Calculated properties

Formula & Symmetry & Theory & Remark & Result \\
\hline
CoNiCu & I4mm, tetragonal & PET-OMat-S (machine-learned potential) & - & conventional cell volume 66.87 Å³; number of atoms in the cell 6 \\
LiAlVF6 & P312, trigonal & r²SCAN+U & - & conventional cell volume (Z = 1) 90.81 Å³ \\
KInTe2 & I4/mcm, tetragonal & PBEsol+D3(BJ) & - & conventional cell volume 489.9 Å³; number of atoms in the cell 16 \\
InGaAlN3 & P3m1, trigonal & GGA-PBEsol & - & conventional cell volume 74.32 Å³; number of formula units Z 1 \\
InAlGa3PAs4 & Cm, monoclinic & PBEsol0 & - & conventional cell volume 455.4 Å³; number of atoms in the cell 20 \\
MnPt3Ga2 & C2/m, monoclinic & r²SCAN & - & conventional cell volume 353.8 Å³; number of formula units Z 4 \\
Al5P2As3 & R3m, rhombohedral & PET-OMat-S (machine-learned potential) & - & conventional cell volume (hexagonal axes) 673.1 Å³; number of atoms in the cell 30 \\
Sr2SbBr & R-3m, rhombohedral & PBEsol+D3 & - & conventional cell volume (hexagonal axes) 413.1 Å³; number of atoms in the cell 12; volume per atom 34.42 Å³ \\
CuAl5 & Pmmm, orthorhombic & r²SCAN+SOC & - & conventional cell volume 90.60 Å³; number of atoms in the cell 6 \\
Ti4CoNiCu2 & P4mm, tetragonal & EAM (force field) & - & conventional cell volume (Z = 1) 116.2 Å³; volume per atom 14.53 Å³ \\
CaInGaO4 & P21/c, monoclinic & HSE & - & conventional cell volume (56 atoms) 636.2 Å³ \\
SrCaZrTiO6 & F-43m, cubic & PET-OMat-S (machine-learned potential) & - & conventional cell volume 525.2 Å³; number of atoms in the cell 40 \\
BeAu2 & I4/mmm & SCAN+rVV10 & - & conventional cell volume 83.00 Å³; number of formula units Z 2 \\
SrHgO2 & C2/c, monoclinic & r²SCAN & - & conventional cell volume 603.5 Å³; number of formula units Z 8 \\
AgPdZnSi2 & C2, monoclinic & HSE & - & conventional cell volume (Z = 2) 169.5 Å³; volume per atom 16.95 Å³ \\
CdZnS2 & P3m1 & PET-OMAD-S+D3(BJ) (machine-learned potential) & - & conventional cell volume 85.02 Å³; number of formula units Z 1; volume per atom 21.26 Å³ \\
SrLa2Sb2Se3 & P4/nmm, tetragonal & r²SCAN+rVV10 & - & conventional cell volume 454.7 Å³; number of atoms in the cell 16 \\
MgScIrSi & F-43m, cubic & r²SCAN & - & conventional cell volume (16 atoms) 245.6 Å³ \\
Zn3Pb5O8 & Imm2, orthorhombic & SevenNet-0 (machine-learned potential) & doubtful: it relaxed to a cell whose proportions differ from the given one's by over 8% & conventional cell volume (32 atoms) 727.1 Å³ \\
CrH2 (chromium dihydride) & Fm-3m, cubic & GGA-PBE & not the ground state & conventional cell volume 69.27 Å³; number of formula units Z 4 \\
La3Y2Al3O12 & Ia-3d, cubic & r²SCAN & - & conventional cell volume (Z = 8) 2189 Å³ \\
Cs2MgI3Br & Immm, orthorhombic & vdW-DF-C09 & - & conventional cell volume 583.2 Å³; number of formula units Z 2 \\
InSb2O4Br & P4/mmm, tetragonal & r²SCAN & - & conventional cell volume 126.4 Å³; number of formula units Z 1 \\
Ni5Zn & P-62m & r²SCAN & - & conventional cell volume 65.10 Å³; number of atoms in the cell 6 \\